Calculations on rhombohedral Cd6ZnS7 [R3m, #160] with r2SCAN meta-GGA yield a unit cell volume (hexagonal axes) of 1030 Å³ and a number of atoms in the cell of 42.